marcasite-type RuAs2 (Pnnm) was studied in r2SCAN, harmonic, at constant volume, where its isochoric heat capacity at 298 K from r2SCAN harmonic lattice dynamics equals 68.4 J/(mol K).